DFT results

1. cubic strontium selenide (100) on top of cubic barium sulfide (100), fit 2: r2SCAN+rVV10 with HSE06 band edges valence-band offset (film minus the substrate) 0.255 eV, conduction-band offset (film minus the substrate) 0.130 eV
2. rhombohedral Sb2TeSe2(0001) on top of rhombohedral SmSI(0001): r2SCAN+rVV10 with HSE06 band edges (remark: 4f levels left out) valence-band offset (film minus the substrate) 1.63 eV, conduction-band offset (film minus the substrate) -1.05 eV
3. tetragonal nickel fluoride (100) on top of cubic silicon(110): r2SCAN+rVV10 with HSE06 band edges valence-band offset (film minus the substrate) -3.18 eV, conduction-band offset (film minus the substrate) 1.69 eV
4. cubic indium phosphide (110) on top of tetragonal zinc tin phosphide (110): r2SCAN+rVV10 with dielectric-dependent hybrid r2SCAN band edges (remark: not checked against measurements) valence-band offset (film minus the substrate) -0.05 eV, conduction-band offset (film minus the substrate) -0.30 eV
5. R-3 ZnTiO3(10-14) on Pnma YCrO3(100): r2SCAN+rVV10 with HSE06 band edges valence-band offset (film minus the substrate) -1.25 eV, conduction-band offset (film minus the substrate) -0.92 eV
6. cubic copper niobium selenide (100) on top of sulvanite-type copper vanadium selenide (100): r2SCAN+rVV10 with HSE06 band edges valence-band offset (film minus the substrate) -0.272 eV, conduction-band offset (film minus the substrate) 0.180 eV
7. orthorhombic silicon diselenide (010) on top of cubic potassium manganese fluoride (100): r2SCAN+rVV10 with HSE06 band edges valence-band offset (film minus the substrate) -1.09 eV, conduction-band offset (film minus the substrate) -3.51 eV
8. tetragonal yttrium phosphate (100) on top of trigonal Ge2As2Te5(0001): r2SCAN+rVV10 with HSE06 band edges valence-band offset (film minus the substrate) -3.90 eV, conduction-band offset (film minus the substrate) 3.52 eV